Sn$_{2}$TeSe$_{6}$ (C2/m) by hybrid DFT (HSE06) -> computed E$_{g}$ (monolayer) 1.06 eV
SrPuO$_{2}$(TeO$_{3}$)$_{2}$ (C2/m) by hybrid DFT (HSE06) -> computed E$_{g}$ (monolayer) 3.28 eV